DFT results

BaAl2TiO6 [C2/m] | r2SCAN+rVV10 | density 4.18 g/cm³ | energy above competing phases 120 meV/atom | cohesive energy 6.48 eV/atom
BaPbV2O6 [Fm-3m] | GGA-PBE | density 7.45 g/cm³ | energy above competing phases 153 meV/atom | cohesive energy 5.69 eV/atom | states at Fermi level 0.34 per eV per atom
Rb2TiVF11 [I4mm], no spin | r2SCAN meta-GGA | density 2.92 g/cm³ | cohesive energy 4.65 eV/atom
BeGeN2 [Pna2_1] | r2SCAN meta-GGA | density 4.96 g/cm³ | energy above competing phases -161 meV/atom | cohesive energy 5.08 eV/atom
NdZn3P3 [P6_3/mmc] | GGA-PBE | density 5.05 g/cm³ | states at Fermi level 0.02 per eV per atom
Li2HfBr6 [P-31m] | r2SCAN+rVV10 | density 4.68 g/cm³ | energy above competing phases -30 meV/atom | cohesive energy 3.76 eV/atom
silver zinc phosphate [I-4] | GGA-PBEsol | density 4.72 g/cm³
LiBaIrH6 [F-43m] | r2SCAN meta-GGA | density 5.01 g/cm³ | cohesive energy 3.34 eV/atom
LiBPO4F [Cc] | r2SCAN meta-GGA | density 2.54 g/cm³ | energy above competing phases 71 meV/atom | cohesive energy 5.51 eV/atom
ZnAlF5 [Cmcm] | r2SCAN meta-GGA | density 3.90 g/cm³ | cohesive energy 4.63 eV/atom
ScTi2B4C [R-3m] | r2SCAN meta-GGA | density 4.29 g/cm³ | cohesive energy 6.72 eV/atom | states at Fermi level 0.208 per eV per atom
LaLuF6 [Pmc2_1] | r2SCAN meta-GGA | density 6.73 g/cm³ | energy above competing phases 38 meV/atom | cohesive energy 6.10 eV/atom
Pt2CrO6 [P2_1/c] | r2SCAN+U | density 9.56 g/cm³ | energy above competing phases 13 meV/atom | states at Fermi level 0.39 per eV per atom
Fe2SbO6 [P-421m] | r2SCAN meta-GGA | density 5.70 g/cm³ | energy above competing phases 30 meV/atom | cohesive energy 4.73 eV/atom
Li4Cu3S4 [P3m1] | r2SCAN meta-GGA | density 3.16 g/cm³ | energy above competing phases 196 meV/atom | cohesive energy 3.46 eV/atom | states at Fermi level 0.38 per eV per atom
LaMgZn2 [Cmcm] | GGA-PBEsol | density 5.57 g/cm³ | states at Fermi level 0.86 per eV per atom
copper iron selenide [P-42m] | r2SCAN meta-GGA | density 5.53 g/cm³ | cohesive energy 3.77 eV/atom; vs experiment: CuFeSe2 (eskebornite, Pm-3m): density 5.35 g/cm³ (directly measured)
Rb3LuF6 [C2/c] | r2SCAN meta-GGA | density 4.43 g/cm³ | cohesive energy 4.73 eV/atom
CaMgSn2O6 [R3] | r2SCAN meta-GGA | density 5.40 g/cm³ | energy above competing phases 25 meV/atom | cohesive energy 5.10 eV/atom
CsCl-type barium selenide | r2SCAN+rVV10 | density 5.82 g/cm³ | energy above competing phases 154 meV/atom | cohesive energy 4.70 eV/atom; vs experiment: BaSe (B1, Fm-3m): density 5.02 g/cm³; BaSe (Fm-3m): cohesive energy 800 kJ/mol (heats of formation)
TlNi2Se3 [P-6m2] | r2SCAN meta-GGA | density 7.84 g/cm³ | energy above competing phases 68 meV/atom | cohesive energy 3.50 eV/atom | states at Fermi level 0.42 per eV per atom
K3Si3B2O10Cl [P1] | r2SCAN meta-GGA | density 2.67 g/cm³ | cohesive energy 5.81 eV/atom
Li3Fe3Te2O12 [P2] | r2SCAN meta-GGA | density 5.11 g/cm³ | energy above competing phases 35 meV/atom | cohesive energy 4.46 eV/atom
BaI4 [P2_1/c] | r2SCAN+rVV10 | density 4.92 g/cm³ | cohesive energy 2.84 eV/atom
BaSrFeO4 [Aea2] | r2SCAN+U | density 5.75 g/cm³ | energy above competing phases 13 meV/atom
La5S8I15 [P1] | r2SCAN meta-GGA | density 4.13 g/cm³ | energy above competing phases 18 meV/atom | cohesive energy 3.47 eV/atom
PrBiO3 [P3m1] | r2SCAN meta-GGA | density 8.34 g/cm³
ordered K0.5Na0.5AsH2 [I4/mcm] | r2SCAN+rVV10 | density 2.48 g/cm³ | energy above competing phases 37 meV/atom | cohesive energy 2.43 eV/atom
ordered Rb0.5Li0.5YO2 [P2/m] | r2SCAN meta-GGA | density 4.60 g/cm³ | energy above competing phases 62 meV/atom | cohesive energy 5.75 eV/atom
VSeCl [I4_1md] | r2SCAN meta-GGA | density 4.18 g/cm³ | cohesive energy 4.07 eV/atom
OsTe2 [Pa-3] | GGA-PBEsol | density 11.32 g/cm³ | mean distance to the nearest neighbour 2.645 Å | lattice constant a 6.394 Å | mean distance from the Os site to its 6 nearest neighbours 2.645 Å; vs experiment: a = 6.398 Å (pyrite type (C2))
NbRhBe4 [Cmmm] | r2SCAN meta-GGA | density 5.99 g/cm³ | cohesive energy 4.82 eV/atom | states at Fermi level 0.52 per eV per atom